First-principles data

Calculations on hexagonal CoPd (space group P-6m2, no. 187) with PBEsol yield a conventional cell volume of 25.50 Å³, a number of formula units Z of 1 and a volume per atom of 12.75 Å³.

With r2SCAN, we obtain for rhombohedral CrSi2P4 (space group R3m, no. 160) a conventional cell volume (hexagonal axes, Z = 3) of 395.2 Å³.

Calculations on 3R-WSe2 with r²SCAN+D3(BJ) yield a conventional cell volume (hexagonal axes) of 185.2 Å³ and a number of atoms in the cell of 9.

Calculations on Pb4S2TeSe (space group Pm) with rVV10 yield a conventional cell volume of 245.9 Å³ and a number of formula units Z of 1.